First-principles data

| Crystal | Space group | Method | Remark | Cell volume V [Å³] | Number of formula units Z |
|---|---|---|---|---|---|
| Y2MnCo2 intermetallic | No. 71 | r2SCAN | doubtful | 188.1 | 2 |